DFT results

r2SCAN+rVV10 with HSE06 band edges gives the tetragonal TaAs (001)/tetragonal CaO2 (001) contact (remark: this method failed a lab check: a barrier's change between two metals on one substrate) a barrier height ΦBn of 4.12 eV and a barrier height ΦBp of 0.99 eV.